r2SCAN with HSE06 band edges predicts that a Pt3Ag electrode on amorphous Al2O3 (remark: a learned potential made the glass; doubtful) has a hole barrier of 3.54 eV.
r2SCAN with hybrid band edges gives the amorphous Dy0.8Ta0.2O1.7/GaN insulator-semiconductor interface (remark: a learned potential made the glass; 4f levels left out) a hole barrier of 0.981 eV.
r2SCAN with hybrid band edges predicts that the amorphous Sc0.8Zr0.2O1.6/GaN insulator-semiconductor interface (remark: a learned potential made the glass) has a hole barrier of 1.147 eV.
r2SCAN with HSE06 band edges predicts that an Al3Ga electrode on amorphous HfSiO4 (remark: a learned potential made the glass; doubtful) has a hole barrier of 4.76 eV.